Simulation summary

| Crystal | Space group | System | Functional | Remark | Result |
|---|---|---|---|---|---|
| BaCuSeF | P4/nmm | Se vacancy, in the growth that favours it most | r2SCAN with HSE06 band edges | - | formation energy at the VBM for charge state +2 1.25 eV; formation energy at the VBM for charge state +1 2.29 eV; formation energy at the VBM for charge state 0 2.38 eV; formation energy at the VBM for charge state -1 4.33 eV; formation energy at the VBM for charge state -2 6.47 eV |
| tetragonal perovskite BTO | - | substitutional Ni on the Ti site, under the most favorable growth conditions for the defect | r2SCAN with HSE06 band edges | further charges may be stable; By its imaginary polar vibration the perfect crystal would distort at 0 K, and these numbers are for the undistorted form | formation energy at the VBM for charge state 0 1.46 eV; formation energy at the VBM for charge state -1 2.45 eV; formation energy at the VBM for charge state -2 3.40 eV |